Y5Ge4 (Cmce), at 300 K / DFT-r2SCAN (remark: metallic, and in good metals electrons carry most of the heat; the lattice part leaves out scattering by electrons, so may be too high) / electronic part of the thermal conductivity at 300 K derived from the electrical resistivity via the W–F law: 6.7 W m⁻¹ K⁻¹ / phonon thermal conductivity in the a direction inside one 100 nm grain: 1.7 W m⁻¹ K⁻¹ / single-grain lattice thermal conductivity κl (b axis, 100 nm grain): 1.8 W m⁻¹ K⁻¹ / lattice contribution to the thermal conductivity along c within one grain of size 100 nm: 2.0 W m⁻¹ K⁻¹
CaLaSi4 (I-4m2) / DFT-r2SCAN (remark: metallic, and in good metals electrons carry most of the heat) / electronic part of the thermal conductivity at 300 K derived from the electrical resistivity via the W–F law: 26 W m⁻¹ K⁻¹ / bulk/shear modulus ratio: 1.57 / longitudinal acoustic velocity: 6.00 km s⁻¹ / S-wave velocity VS: 3.52 km s⁻¹ / mean acoustic wave velocity: 3.90 km s⁻¹ / Debye temperature (ΘD): 419 K / minimum lattice contribution to the thermal conductivity: 0.94 W m⁻¹ K⁻¹
Pd4AgAl5 (P4/mmm) / DFT-r2SCAN (remark: metallic, and in good metals electrons carry most of the heat) / electronic part of the thermal conductivity at 300 K derived from the electrical resistivity via the W–F law: 84 W m⁻¹ K⁻¹ / bulk/shear modulus ratio: 2.88 / longitudinal acoustic velocity: 5.44 km s⁻¹ / S-wave velocity VS: 2.65 km s⁻¹ / mean acoustic wave velocity: 2.98 km s⁻¹ / Debye temperature (ΘD): 363 K / minimum lattice contribution to the thermal conductivity: 1.0 W m⁻¹ K⁻¹
3R-calcium disilicide (R-3m) / DFT-r2SCAN (remark: metallic, and in good metals electrons carry most of the heat) / electronic part of the thermal conductivity at 300 K derived from the electrical resistivity via the W–F law: 17 W m⁻¹ K⁻¹ / bulk/shear modulus ratio: 1.31 / longitudinal acoustic velocity: 7.53 km s⁻¹ / S-wave velocity VS: 4.63 km s⁻¹ / mean acoustic wave velocity: 5.11 km s⁻¹ / Debye temperature (ΘD): 539 K / minimum lattice contribution to the thermal conductivity: 1.2 W m⁻¹ K⁻¹
ScTi2N3 (Immm) / DFT-r2SCAN (remark: metallic, and in good metals electrons carry most of the heat) / electronic part of the thermal conductivity at 300 K derived from the electrical resistivity via the W–F law: 39 W m⁻¹ K⁻¹ / bulk/shear modulus ratio: 1.40 / longitudinal acoustic velocity: 10.2 km s⁻¹ / S-wave velocity VS: 6.14 km s⁻¹ / mean acoustic wave velocity: 6.79 km s⁻¹ / Debye temperature (ΘD): 937 K / minimum lattice contribution to the thermal conductivity: 2.7 W m⁻¹ K⁻¹
Mo2MnB2 (P4/mbm) / DFT-r2SCAN (remark: metallic, and in good metals electrons carry most of the heat) / electronic contribution to the thermal conductivity (WF law, PBEsol, 300 K): 19 W m⁻¹ K⁻¹ / bulk/shear modulus ratio: 1.45 / longitudinal acoustic velocity: 7.97 km s⁻¹ / S-wave velocity VS: 4.78 km s⁻¹ / mean acoustic wave velocity: 5.29 km s⁻¹ / Debye temperature (ΘD): 716 K / minimum lattice contribution to the thermal conductivity: 2.0 W m⁻¹ K⁻¹
Sr2Ca6Ir (Fm-3m) / DFT-r2SCAN (remark: metallic, and in good metals electrons carry most of the heat) / electronic part of the thermal conductivity at 300 K derived from the electrical resistivity via the W–F law: 29 W m⁻¹ K⁻¹ / bulk/shear modulus ratio: 1.72 / longitudinal acoustic velocity: 3.30 km s⁻¹ / S-wave velocity VS: 1.89 km s⁻¹ / mean acoustic wave velocity: 2.10 km s⁻¹ / Debye temperature (ΘD): 180 K / minimum lattice contribution to the thermal conductivity: 0.33 W m⁻¹ K⁻¹
BaZnIn2Sn (I4mm) / DFT-r2SCAN (remark: metallic, and in good metals electrons carry most of the heat) / electronic part of the thermal conductivity at 300 K derived from the electrical resistivity via the W–F law: 23 W m⁻¹ K⁻¹ / bulk/shear modulus ratio: 1.71 / longitudinal acoustic velocity: 3.45 km s⁻¹ / S-wave velocity VS: 1.98 km s⁻¹ / mean acoustic wave velocity: 2.20 km s⁻¹ / Debye temperature (ΘD): 216 K / minimum lattice contribution to the thermal conductivity: 0.45 W m⁻¹ K⁻¹